First-principles data

| formula | symmetry | functional | E_above_hull [meV/atom] | cohesive energy (E_coh) [eV per atom] | density of states at the Fermi level [per eV per atom] | bare Sommerfeld coefficient [mJ/(mol K²)] | volumetric mass density [g cm⁻³] | DFT+SOC formation energy [eV per atom] |
|---|---|---|---|---|---|---|---|---|
| Sr2NiPt4Sb3 | P-4m2 | r2SCAN | 37 | 4.61 | 0.53 | 12.4 | 10.42 | -0.715 |